With r²SCAN+rVV10, we obtain for orthorhombic AtBaO2Sb (No. 63) a conduction-band effective mass along c of 0.60 mₑ, an electron m* (∥ b) of 0.76 mₑ and a conduction-band effective mass along a of 0.95 mₑ. With PET-OMAD-S (machine-learned potential), we obtain for Zr3GeO8 (I-42m) (-1.6% uniaxial strain along [001]) an energy difference ΔE with respect to the unstrained lattice of 2.531 meV atom⁻¹ and a uniaxial stress (tension positive) of -4.739 GPa. Calculations on triclinic O7PdRb4Si2 (No. 2) with r²SCAN yield a zz component of the Si electric-field-gradient tensor in its principal axis system of -3.94 ×10²¹ V/m² and a η_Q(Si) of 0.38. Calculations on monoclinic CNNbZr (No. 11) with PET-OMat-S (machine-learned potential) yield a lowest ω_opt(Γ) (< 0 if imaginary) of 127.5 cm^-1. Calculations on monoclinic F3MoO24Re2W6 (No. 12) with r²SCAN yield a smallest principal value of ħω_p of 2.23 eV, a plasma frequency anisotropy ω_p,mid/ω_p,max along the principal axes of 0.96, a planar-surface α_s of 53 %, a negative of the ratio of the real to the imaginary part of the permittivity at 555 nm of 0.00 and a R at 555 nm of 9 %. With RPBE, we obtain for the (110) surface of MgWRu2 (Fm-3m) a H adsorption energy (RPBE) of -0.69 eV, an E_ads of CO (RPBE) of -1.973 eV and a RPBE-calculated ΔE_ads(H) − ΔE_ads(CO) of 1.29 eV. Calculations on HfTi8PbSi2C6 (P3m1) with r²SCAN yield a magnetic moment of 0.00 μB per atom. With HSE, we obtain for P on Si's site in orthorhombic SiSe2 (Ibam) a trap level E_t − E_v (0/1+) of 1.49 eV, a trap depth E_c − E_t (0/1+) of 1.21 eV, a trap level E_t − E_v (1-/0) of 1.63 eV and a trap depth E_c − E_t (1-/0) of 1.07 eV. Calculations on sphalerite zinc selenide with r²SCAN yield a cell length a of 5.665 Å, a volumetric mass density of 5.272 g/cm3, an average nearest-neighbor distance ⟨d_NN⟩ of 2.453 Å and a mean separation ⟨d⟩ between selenium and its 4 closest neighbors of 2.453 Å. As measured, it has a = 5.671 Å (300 K) and a density of 5.262 g/cm³ (zincblende). Calculations on a substitutionally disordered alloy of Ni0.938Ge0.062O (No. 225) with r²SCAN+U yield a mixing enthalpy of 21.4 meV atom⁻¹, an enthalpic interaction parameter of 0.731 eV per shared site, a volumetric mass density of 6.68 g/cm3 and a volume expansion relative to Vegard's rule of 0.3 %. Calculations on C10H10ClCrNO3 (P-1) with r²SCAN+rVV10 yield a C 2p electron count per atom (filled states) of 2.8, a centroid of the occupied C 2p PDOS (E_VBM = 0) of -4.45 eV, an O 2p electron count per atom (filled states) of 4.6, a centroid of the occupied O 2p PDOS (E_VBM = 0) of -2.53 eV, a Cl 3p electron count per atom (filled states) of 5.4 and a centroid of the occupied Cl 3p PDOS (E_VBM = 0) of -2.36 eV. Calculations on tetragonal ordered Hf0.5Ti0.5Ag (No. 99) (1/1 superlattice) with SCAN (remark: doubtful: the average over energy may be far from the value at the Fermi level itself, and can even change the other way) yield a N(E) within ~0.4 eV of E_F of 0.489 states/eV per atom. Calculations on monoclinic P14Sr3 (No. 14) with r²SCAN yield a formation energy from the elements of -0.57 eV atom⁻¹. With r²SCAN, we obtain for rhombohedral In3MgRh3 (No. 166) (remark: metallic, and in good metals electrons carry most of the heat) a K/μ of 2.35, a speed of sound (longitudinal) of 4.82 km/s, a speed of sound (transverse waves) of 2.51 km/s, a mean sound velocity v_m of 2.81 km/s, a Θ_D of 319 K and a κ_min of 0.80 W/m·K. With r²SCAN+rVV10 with HSE06 band edges, we obtain for monoclinic HfO2 (111) contacted by NiB (110) (remark: this method failed a lab check: a barrier's change between two metals on one substrate) a barrier height Φ_Bn of 1.79 eV and a barrier height Φ_Bp of 3.87 eV. Calculations on Gd3GaO6 (110) contacted by LuMg (110) with r²SCAN+rVV10 with HSE06 band edges (remark: this method failed a lab check: a barrier's change between two metals on one substrate; 4f levels left out) yield a barrier height Φ_Bn of 1.04 eV and a barrier height Φ_Bp of 4.29 eV.